First-principles data

crystal, space group, functional, result
K4Co(PO4)2, C2/m, r2SCAN+U, site moments (Co) 2.64 μB
CaUBr6 (calcium uranium bromide), No. 15, r2SCAN+rVV10, site moments (U) 1.95 μB
Am2CrSbO7, No. 74, r2SCAN+U, site moments (Cr) -2.49 μB
RbReCl6 (rubidium rhenium chloride), No. 148, r2SCAN+rVV10, site moments (Re) 1.25 μB
Ag6ZrF12 (silver zirconium fluoride), No. 148, r2SCAN, site moments (Ag) 0.22 μB
Li2MnScSe4, P2/m, r2SCAN, site moments (Mn) 3.99 μB
intermetallic NiRu2, No. 15, r2SCAN, site moments (Ni) 0.15 μB; site moments (Ru) 0.04 μB
intermetallic TiFeRh4Zn2, No. 123, r2SCAN, site moments (Ti) -0.21 μB; site moments (Fe) 3.42 μB; site moments (Rh) 0.37 μB